DFT results

Compound, Symmetry, Theory, Band gap by HSE06 [eV]
trigonal Cs₃Mn₄Sb₂Cl₁₇, #164, HSE, 2.73
triclinic FeCr₃S₆, #2, HSE, 1.04
orthorhombic Cr₃TiO₄, #65, HSE, 1.10
monoclinic Tl₂PbHfSe₄, #15, HSE, 1.03